DFT results

- Ti3Nb3Ge2Si (No. 189), (10-10) surface, 17.7 Å film: HSE12s (remark: doubtful: it includes the strain energy of another functional's geometry) surface energy 2.40 J/m2
- ZrNb6 (No. 148), (13-41) surface: r²SCAN surface energy 2.22 J/m2
- Sc8As4Se3 (No. 12), (010) surface: r2SCAN+rVV10 surface energy 0.83 J/m2
- Sc3NiZn2 (No. 65), (010) surface, 13.7 Å film: N12 (remark: doubtful: it includes the strain energy of another functional's geometry) surface energy 1.52 J/m2
- Nb2WMo4 (No. 42), (100) surface, 4.7 Å film: r²SCAN surface energy 3.26 J/m2
- CsBiMn4Te3 (No. 38), (111) surface: r²SCAN surface energy 0.40 J/m2
- CaBe2Ge2-type TbIr2Si2, (201) surface: r²SCAN surface energy 1.91 J/m2
- Zr4N2H (C2/m), (001) surface: r²SCAN surface energy 1.57 J/m2